Simulation summary

When monoclinic Tm4Ni2InGe4 [C2/m] is calculated with r²SCAN, the R(450 nm) is 47 %, the R(550 nm) is 51 %, the R(633 nm) is 51 % and the R(650 nm) is 51 %.

We ran r²SCAN on tetragonal LiZr3C2ON [P4/mmm] and found that its bulk modulus B0 is 209 GPa.

When monoclinic Tl3TeBr [C2/m] ((100) in-plane biaxial strain of -1.5%) is calculated with PBEsol, the calculated direct gap Eg,dir is 0.782 eV.

We ran r²SCAN on monoclinic LiScGa2Cl6 [P21/c] and found that its ΔE_hull is 87 meV atom⁻¹, its cohesive energy Ec is 3.59 eV atom⁻¹ and its ρ is 2.82 g/cm³.